Calculations on amorphous Hf$_{0.77}$Si$_{0.09}$Zr$_{0.09}$Ta$_{0.05}$O$_{2.02}$ with r2SCAN+rVV10 (remark: a learned potential made the glass; this method failed its lab check; its conductivities tend to be low) yield a Allen-Feldman thermal conductivity (600 K) of 0.997 W/(m K). With r2SCAN+rVV10, we obtain for amorphous Ge$_{0.26}$Te$_{0.49}$S$_{0.25}$ (remark: a learned potential made the glass; this method failed its lab check; its conductivities tend to be low) a Allen-Feldman thermal conductivity (100 K) of 0.116 W/(m K), a Allen-Feldman thermal conductivity (150 K) of 0.122 W/(m K), a Allen-Feldman thermal conductivity (200 K) of 0.125 W/(m K), a Allen-Feldman thermal conductivity (250 K) of 0.126 W/(m K), a Allen-Feldman thermal conductivity (400 K) of 0.128 W/(m K) and a Allen-Feldman thermal conductivity (500 K) of 0.128 W/(m K). Calculations on amorphous Al$_{0.59}$P$_{0.23}$Si$_{0.18}$O$_{1.82}$ with r2SCAN+rVV10 (remark: a learned potential made the glass; this method failed its lab check; its conductivities tend to be low) yield a Allen-Feldman thermal conductivity (600 K) of 1.24 W/(m K). Calculations on amorphous Al50Si50 oxynitride with 6% N with r2SCAN+rVV10 (remark: a learned potential made the glass; this method failed its lab check; its conductivities tend to be low) yield a Allen-Feldman thermal conductivity (600 K) of 1.31 W/(m K).